DFT results

## RbMgAsI6 (space group P312), interstitial H
r²SCAN+rVV10 with HSE06 band edges results
zero-phonon energy for electron capture at a centre of charge 0: 1.76 eV
structural relaxation energy after a defect of charge 0 captures an electron: 1.01 eV
average phonon energy ⟨ħω⟩ for electron trapping at a defect of charge 0: 18 meV
lower bound to the Huang-Rhys S factor for electron capture at a centre in charge state 0: 54.5
classical barrier height E$_{b}$ for radiationless electron capture at defect charge 0: 0.14 eV
peak photon energy emitted if electron capture by the 0 charge state is radiative: 0.75 eV

## DyBa$_{2}$SbO$_{6}$ (space group Fm-3m), substitutional potassium on the barium site (K$_{\mathrm{Ba}}$)
r²SCAN with HSE06 band edges results
remark: further charges may be stable
zero-phonon energy for electron capture at a centre of charge 0: 5.05 eV
structural relaxation energy after a defect of charge 0 captures an electron: 1.03 eV
average phonon energy ⟨ħω⟩ for electron trapping at a defect of charge 0: 51 meV
lower bound to the Huang-Rhys S factor for electron capture at a centre in charge state 0: 20.1
classical barrier height E$_{b}$ for radiationless electron capture at defect charge 0: 3.91 eV
peak photon energy emitted if electron capture by the 0 charge state is radiative: 4.02 eV

## In$_{2}$ZnTe$_{3}$Se (space group P1), zinc vacancy (V$_{\mathrm{Zn}}$)
r²SCAN+rVV10 with HSE06 band edges results
remark: further charges may be stable
zero-phonon energy for electron capture at a centre of charge -1: 0.80 eV
structural relaxation energy after a defect of charge -1 captures an electron: 0.26 eV
average phonon energy ⟨ħω⟩ for electron trapping at a defect of charge -1: 15 meV
lower bound to the Huang-Rhys S factor for electron capture at a centre in charge state -1: 17.8
classical barrier height E$_{b}$ for radiationless electron capture at defect charge -1: 0.28 eV
peak photon energy emitted if electron capture by the -1 charge state is radiative: 0.54 eV

## ordered Mg$_{0.25}$Cd$_{0.5}$Zn$_{0.25}$Se (space group I-4), substitutional nickel on the magnesium site (Ni$_{\mathrm{Mg}}$)
r²SCAN+rVV10 with HSE06 band edges results
zero-phonon energy for electron capture at a centre of charge +1: 1.80 eV
structural relaxation energy after a defect of charge +1 captures an electron: 0.25 eV
average phonon energy ⟨ħω⟩ for electron trapping at a defect of charge +1: 21 meV
lower bound to the Huang-Rhys S factor for electron capture at a centre in charge state +1: 12.2
classical barrier height E$_{b}$ for radiationless electron capture at defect charge +1: 2.36 eV
peak photon energy emitted if electron capture by the +1 charge state is radiative: 1.55 eV

## SnTiBa$_{2}$O$_{6}$ (space group Fm-3m), substitutional nitrogen on the oxygen site (N$_{\mathrm{O}}$)
r²SCAN with HSE06 band edges results
zero-phonon energy for electron capture at a centre of charge 0: 2.68 eV
structural relaxation energy after a defect of charge 0 captures an electron: 1.04 eV
average phonon energy ⟨ħω⟩ for electron trapping at a defect of charge 0: 55 meV
lower bound to the Huang-Rhys S factor for electron capture at a centre in charge state 0: 18.8
classical barrier height E$_{b}$ for radiationless electron capture at defect charge 0: 0.64 eV
peak photon energy emitted if electron capture by the 0 charge state is radiative: 1.63 eV

## CrVO4-type InPO$_{4}$, substitutional zirconium on the indium site (Zr$_{\mathrm{In}}$)
r²SCAN with HSE06 band edges results
remark: further charges may be stable
zero-phonon line energy E$_{ZPL}$ for capture of a hole by the defect with charge 0: 3.58 eV
lattice relaxation energy for hole capture by the 0 charge state: 0.96 eV
mean energy of the phonons coupled to hole capture by a centre of charge 0: 92 meV
lower-bound estimate of the Huang–Rhys parameter S for hole trapping in charge state 0: 10.5
ΔE$_{b}$ (classical, nonradiative hole capture, q = 0): 1.79 eV
peak photon energy emitted if hole capture by the 0 charge state is radiative: 2.62 eV

## calcite-type ScBO3 (space group R-3c), O vacancy
r²SCAN with HSE06 band edges results
zero-phonon line energy E$_{ZPL}$ for capture of a hole by the defect with charge +1: 3.59 eV
lattice relaxation energy for hole capture by the +1 charge state: 2.26 eV
mean energy of the phonons coupled to hole capture by a centre of charge +1: 78 meV
lower-bound estimate of the Huang–Rhys parameter S for hole trapping in charge state +1: 28.9
ΔE$_{b}$ (classical, nonradiative hole capture, q = +1): 0.19 eV
peak photon energy emitted if hole capture by the +1 charge state is radiative: 1.33 eV

## Sn$_{9}$TiO$_{20}$ (space group C2/m), substitutional aluminum on the tin site (Al$_{\mathrm{Sn}}$), site 2c at 0 0 0.5
r²SCAN with HSE06 band edges results
remark: further charges may be stable
zero-phonon energy for electron capture at a centre of charge 0: 2.37 eV
structural relaxation energy after a defect of charge 0 captures an electron: 1.30 eV
average phonon energy ⟨ħω⟩ for electron trapping at a defect of charge 0: 55 meV
lower bound to the Huang-Rhys S factor for electron capture at a centre in charge state 0: 23.7
classical barrier height E$_{b}$ for radiationless electron capture at defect charge 0: 0.22 eV
peak photon energy emitted if electron capture by the 0 charge state is radiative: 1.06 eV

## SnPF$_{7}$ (space group P1), substitutional sulfur on the fluorine site (S$_{\mathrm{F}}$), site 1a at 0.03 0.95 0.43
r²SCAN+rVV10 with HSE06 band edges results
remark: further charges may be stable
zero-phonon energy for electron capture at a centre of charge 0: 3.86 eV
structural relaxation energy after a defect of charge 0 captures an electron: 1.60 eV
average phonon energy ⟨ħω⟩ for electron trapping at a defect of charge 0: 51 meV
lower bound to the Huang-Rhys S factor for electron capture at a centre in charge state 0: 31.3
classical barrier height E$_{b}$ for radiationless electron capture at defect charge 0: 0.80 eV
peak photon energy emitted if electron capture by the 0 charge state is radiative: 2.26 eV

## Rb$_{2}$OHBr (space group P2$_{1}$/m), substitutional fluorine on the oxygen site (F$_{\mathrm{O}}$)
r²SCAN+rVV10 with HSE06 band edges results
zero-phonon line energy E$_{ZPL}$ for capture of a hole by the defect with charge -1: 3.49 eV
lattice relaxation energy for hole capture by the -1 charge state: 1.31 eV
mean energy of the phonons coupled to hole capture by a centre of charge -1: 25 meV
lower-bound estimate of the Huang–Rhys parameter S for hole trapping in charge state -1: 52.9
ΔE$_{b}$ (classical, nonradiative hole capture, q = -1): 0.91 eV
peak photon energy emitted if hole capture by the -1 charge state is radiative: 2.18 eV

## YLa$_{3}$O$_{6}$ (space group Ia-3), substitutional nitrogen on the oxygen site (N$_{\mathrm{O}}$)
r²SCAN with HSE06 band edges results
zero-phonon energy for electron capture at a centre of charge 0: 2.34 eV

## ordered InAs$_{0.75}$P$_{0.25}$ (space group Pmm2), arsenic vacancy (V$_{\mathrm{As}}$), site 1c at 0.5 0 0.25
r²SCAN+rVV10 with HSE06 band edges results
zero-phonon energy for electron capture at a centre of charge +3: 0.42 eV
structural relaxation energy after a defect of charge +3 captures an electron: 0.45 eV
average phonon energy ⟨ħω⟩ for electron trapping at a defect of charge +3: 8 meV
lower bound to the Huang-Rhys S factor for electron capture at a centre in charge state +3: 54.2
classical barrier height E$_{b}$ for radiationless electron capture at defect charge +3: 0.00 eV

## Ca$_{2}$Se$_{3}$O$_{8}$ (space group P-1), substitutional nitrogen on the oxygen site (N$_{\mathrm{O}}$), site 2i at 0.25 0.07 0.96
r²SCAN with HSE06 band edges results
zero-phonon energy for electron capture at a centre of charge 0: 2.61 eV
structural relaxation energy after a defect of charge 0 captures an electron: 1.34 eV
average phonon energy ⟨ħω⟩ for electron trapping at a defect of charge 0: 47 meV
classical barrier height E$_{b}$ for radiationless electron capture at defect charge 0: 0.30 eV
peak photon energy emitted if electron capture by the 0 charge state is radiative: 1.27 eV
emission FWHM at 300 K for electron capture in charge state 0: 0.70 eV

## Cu2MoSe4 (space group P-42m), interstitial Mo
r²SCAN+rVV10 with HSE06 band edges results
zero-phonon line energy E$_{ZPL}$ for capture of a hole by the defect with charge 0: 0.82 eV
lattice relaxation energy for hole capture by the 0 charge state: 0.10 eV
mean energy of the phonons coupled to hole capture by a centre of charge 0: 22 meV
lower-bound estimate of the Huang–Rhys parameter S for hole trapping in charge state 0: 4.6
ΔE$_{b}$ (classical, nonradiative hole capture, q = 0): 1.31 eV
peak photon energy emitted if hole capture by the 0 charge state is radiative: 0.72 eV

## ordered Mg$_{0.75}$Hg$_{0.25}$S (space group P-43m), substitutional nitrogen on the sulfur site (N$_{\mathrm{S}}$)
r²SCAN with HSE06 band edges results
zero-phonon energy for electron capture at a centre of charge 0: 2.13 eV
structural relaxation energy after a defect of charge 0 captures an electron: 0.62 eV
average phonon energy ⟨ħω⟩ for electron trapping at a defect of charge 0: 37 meV
lower bound to the Huang-Rhys S factor for electron capture at a centre in charge state 0: 16.7
classical barrier height E$_{b}$ for radiationless electron capture at defect charge 0: 0.91 eV
peak photon energy emitted if electron capture by the 0 charge state is radiative: 1.51 eV

## zinc-blende MgSe (space group F-43m), N on Se's site
r²SCAN+rVV10 with HSE06 band edges results
remark: further charges may be stable
zero-phonon energy for electron capture at a centre of charge 0: 2.55 eV
structural relaxation energy after a defect of charge 0 captures an electron: 0.64 eV
average phonon energy ⟨ħω⟩ for electron trapping at a defect of charge 0: 40 meV
lower bound to the Huang-Rhys S factor for electron capture at a centre in charge state 0: 15.9
classical barrier height E$_{b}$ for radiationless electron capture at defect charge 0: 1.44 eV
peak photon energy emitted if electron capture by the 0 charge state is radiative: 1.91 eV